Calculated properties

cubic In3Co5 (space group Im-3m) / DFT (PBEsol) / cell volume per atom 13.7 A^3/atom
orthorhombic ZnCs2Si (space group Cmcm) / r2SCAN meta-GGA / unit-cell edge length a 11.63 angstrom / unit cell dimension b 7.873 angstrom / c lattice constant 6.658 angstrom